Simulation summary

Q: What does r2SCAN give for Gd₂C in R3̄m, No. 166 (uniaxial strain ε = -3% along [0001])?
A: The electronic DOS in a window of about ±0.2 eV centered on the Fermi energy is 0.514 states/eV per atom, the average band velocity magnitude at EF is 3.305 10⁵ m/s, the electron spin polarization in an energy window around EF is 19.53 %, the largest on-site spin moment is 7.208 μ_B, the energy relative to the unstrained structure is 4.237 meV per atom and the uniaxial tensile stress (negative in compression) is -1.018 GPa.

Task: estimate the r2SCAN+rVV10 result for amorphous Sn₂₇.₆Al₆.₉O₆₅.₅ (remark: a learned potential made the glass; this method failed its lab check; its conductivities tend to be low).
Answer: κAF at 100 K 0.426 W/mK, κAF at 150 K 0.586 W/mK, κAF at 200 K 0.702 W/mK, κAF at 250 K 0.786 W/mK, κAF at 400 K 0.922 W/mK and κAF at 500 K 0.964 W/mK

Task: estimate the r2SCAN + spin-orbit coupling result for K₂NaIrF₆ in Fm3̄m, No. 225.
Answer: electronic band gap at the r2SCAN+SOC level 2.69 eV

Q: What does r2SCAN give for the (1 0 0) surface of B2 ScPt in Pm3̄m, No. 221 (terminated by Pt over Sc)?
A: The electron work function is 4.89 eV.

Task: estimate the r2SCAN + spin-orbit coupling result for MnRuIrSi in F4̄3m, No. 216.
Answer: Ru orbital moment for magnetization along [1 1̄ 1] -0.016 μ_B and Ru orbital moment for magnetization along [110] -0.013 μ_B

Q: What does HSE06 + spin-orbit coupling give for conduction electrons in AgCdInS₃ in Cm, No. 8?
A: The S at carrier concentration 1e+18 cm⁻³ and T = 600 K is -356 μV/K, the S at carrier concentration 1e+19 cm⁻³ and T = 600 K is -173 μV/K and the S at carrier concentration 1e+20 cm⁻³ and T = 600 K is -55 μV/K.

Q: What does r2SCAN give for Mg3Si2 in P4/mbm?
A: The DOS(EF) is 0.23 per eV per atom.

Q: What does r2SCAN give for La₆Sn₃O₂ in I4/mmm, No. 139?
A: The unscreened intraband plasma energy is 2.21 eV, the smallest principal value of unscreened ħω_p is 1.01 eV, the energy of the lowest plasmon mode is 12.60 eV, the solar absorptivity of the opaque material is 56 %, the fraction of daylight transmitted by a 10-nm-thick film is 37 % and the spectral extent of optical hyperbolicity is 0.00 eV.